ZnO (space group P63mc), temperature: 300, grain: 20
functional: Boltzmann equation in PET-OMat, on a structure that the potential relaxed and DFT didn't
κl,avg (grain size 20 nm, 300 K, MLIP-BTE): 9.27 W m-1 K-1

TlThBr5 (space group Immm)
functional: r²SCAN+rVV10
average Bader volume per Tl atom: 35.0 Å³
average Bader volume per Th atom: 21.3 Å³
average Bader volume per Br atom: 42.3 Å³